Q: What does DFT-r2SCAN give for cubic La-Au-In compound La$_4$AuIn$_{12}$ (Im-3m)?
A: The zz component of the La electric-field-gradient tensor in its principal axis system is 6.87 ×10²¹ V/m², the asymmetry parameter of the electric field gradient at La is 0.00, the absolute value of eQV_zz/h at the lanthanum nucleus is 34.2 MHz, the La NQR frequency ν$_{NQR}$ (highest line) is 7.33 MHz and the zz component of the Au electric-field-gradient tensor in its principal axis system is 0.00 ×10²¹ V/m².

Q: What does DFT-r2SCAN give for Pd4AgTe (P21/m)?
A: The zz component of the Ag electric-field-gradient tensor in its principal axis system is -1.49 ×10²¹ V/m², the asymmetry parameter of the electric field gradient at Ag is 0.13, the zz component of the Te electric-field-gradient tensor in its principal axis system is 8.13 ×10²¹ V/m² and the asymmetry parameter of the electric field gradient at Te is 0.98.

Q: What does r²SCAN+rVV10 give for orthorhombic Cl$_2$F$_2$Os (Cmmm)?
A: The zz component of the Cl electric-field-gradient tensor in its principal axis system is -16.8 ×10²¹ V/m², the asymmetry parameter of the electric field gradient at Cl is 0.67, the absolute value of eQV_zz/h at the chlorine nucleus is 33.2 MHz, the Cl NQR frequency ν$_{NQR}$ (highest line) is 17.8 MHz, the zz component of the F electric-field-gradient tensor in its principal axis system is 11.8 ×10²¹ V/m² and the asymmetry parameter of the electric field gradient at F is 0.05.

Q: What does DFT-r2SCAN give for hexagonal iron vanadium sulfide FeV$_3$S$_6$ (P6$_3$22)?
A: The zz component of the Fe electric-field-gradient tensor in its principal axis system is 12.8 ×10²¹ V/m², the asymmetry parameter of the electric field gradient at Fe is 0.28, the zz component of the S electric-field-gradient tensor in its principal axis system is 3.39 ×10²¹ V/m², the asymmetry parameter of the electric field gradient at S is 0.81, the absolute value of eQV_zz/h at the sulfur nucleus is 5.68 MHz and the S NQR frequency ν$_{NQR}$ (highest line) is 3.13 MHz.

Task: estimate the r²SCAN+rVV10 result for KCu2VBr8 (P-1).
Answer: zz component of the K electric-field-gradient tensor in its principal axis system -1.34 ×10²¹ V/m², asymmetry parameter of the electric field gradient at K 0.15, absolute value of eQV_zz/h at the potassium nucleus 1.96 MHz, K NQR frequency ν$_{NQR}$ (highest line) 0.983 MHz, zz component of the Cu electric-field-gradient tensor in its principal axis system -6.96 ×10²¹ V/m² and asymmetry parameter of the electric field gradient at Cu 0.44

Task: estimate the DFT-r2SCAN result for trigonal CF$_2$GdY (P3m1).
Answer: zz component of the C electric-field-gradient tensor in its principal axis system 0.037 ×10²¹ V/m² and asymmetry parameter of the electric field gradient at C 0.13

Task: estimate the DFT-r2SCAN result for tetragonal Mg-Ta-Pd compound MgTaPd$_2$ (P4/mmm).
Answer: zz component of the Mg electric-field-gradient tensor in its principal axis system 0.08 ×10²¹ V/m², asymmetry parameter of the electric field gradient at Mg 0.00, absolute value of eQV_zz/h at the magnesium nucleus 0.408 MHz, Mg NQR frequency ν$_{NQR}$ (highest line) 0.122 MHz, zz component of the Pd electric-field-gradient tensor in its principal axis system 1.52 ×10²¹ V/m² and asymmetry parameter of the electric field gradient at Pd 0.00

Q: What does DFT-r2SCAN give for MoPt2-type Pt$_2$W?
A: The zz component of the W electric-field-gradient tensor in its principal axis system is 6.24 ×10²¹ V/m² and the asymmetry parameter of the electric field gradient at W is 0.82.

Task: estimate the DFT-r2SCAN result for monoclinic Ba-Pd-Au compound BaPdAu$_{11}$ (C2/m).
Answer: zz component of the Ba electric-field-gradient tensor in its principal axis system -1.16 ×10²¹ V/m², asymmetry parameter of the electric field gradient at Ba 0.37, absolute value of eQV_zz/h at the barium nucleus 6.63 MHz, Ba NQR frequency ν$_{NQR}$ (highest line) 3.39 MHz, zz component of the Pd electric-field-gradient tensor in its principal axis system 5.76 ×10²¹ V/m² and asymmetry parameter of the electric field gradient at Pd 0.54

Q: What does DFT-r2SCAN give for YAu2Zn3 (C2/m)?
A: The zz component of the Y electric-field-gradient tensor in its principal axis system is 1.92 ×10²¹ V/m² and the asymmetry parameter of the electric field gradient at Y is 0.77.

Task: estimate the r²SCAN+U result for orthorhombic GaNi$_2$O$_7$Sr$_2$Y (Ima2).
Answer: zz component of the Ni electric-field-gradient tensor in its principal axis system 12.6 ×10²¹ V/m², asymmetry parameter of the electric field gradient at Ni 0.06, absolute value of eQV_zz/h at the nickel nucleus 49.2 MHz, Ni NQR frequency ν$_{NQR}$ (highest line) 24.6 MHz, zz component of the Ga electric-field-gradient tensor in its principal axis system -8.19 ×10²¹ V/m² and asymmetry parameter of the electric field gradient at Ga 0.30

Task: estimate the DFT-r2SCAN result for orthorhombic lanthanum platinum germanide LaPt$_5$Ge$_2$ (Immm).
Answer: zz component of the La electric-field-gradient tensor in its principal axis system 8.55 ×10²¹ V/m², asymmetry parameter of the electric field gradient at La 0.35, absolute value of eQV_zz/h at the lanthanum nucleus 42.6 MHz, La NQR frequency ν$_{NQR}$ (highest line) 9.01 MHz, zz component of the Ge electric-field-gradient tensor in its principal axis system 9.85 ×10²¹ V/m² and asymmetry parameter of the electric field gradient at Ge 0.10

Q: What does r²SCAN+rVV10 give for trigonal Br$_3$ClGd$_2$H$_2$ (P3m1)?
A: The zz component of the Cl electric-field-gradient tensor in its principal axis system is 0.061 ×10²¹ V/m², the asymmetry parameter of the electric field gradient at Cl is 0.15, the absolute value of eQV_zz/h at the chlorine nucleus is 0.120 MHz and the Cl NQR frequency ν$_{NQR}$ (highest line) is 0.060 MHz.

Task: estimate the DFT-r2SCAN result for tetragonal La-Y-Au compound La$_2$YAu$_2$ (P4/mbm).
Answer: zz component of the La electric-field-gradient tensor in its principal axis system 4.63 ×10²¹ V/m², absolute value of eQV_zz/h at the lanthanum nucleus 23.1 MHz, La NQR frequency ν$_{NQR}$ (highest line) 4.90 MHz, zz component of the Y electric-field-gradient tensor in its principal axis system 3.12 ×10²¹ V/m² and asymmetry parameter of the electric field gradient at Y 0.00

Task: estimate the DFT-r2SCAN result for orthorhombic Fe-Mn-Al compound Fe$_2$MnAl (Immm).
Answer: zz component of the Al electric-field-gradient tensor in its principal axis system 0.77 ×10²¹ V/m², asymmetry parameter of the electric field gradient at Al 0.03, absolute value of eQV_zz/h at the aluminum nucleus 2.73 MHz and Al NQR frequency ν$_{NQR}$ (highest line) 0.818 MHz

Q: What does DFT-r2SCAN give for tetragonal Ag-Zn compound Ag$_5$Zn (P4/mmm)?
A: The zz component of the Zn electric-field-gradient tensor in its principal axis system is -1.00 ×10²¹ V/m², the asymmetry parameter of the electric field gradient at Zn is 0.00, the absolute value of eQV_zz/h at the zinc nucleus is 2.95 MHz and the Zn NQR frequency ν$_{NQR}$ (highest line) is 0.885 MHz.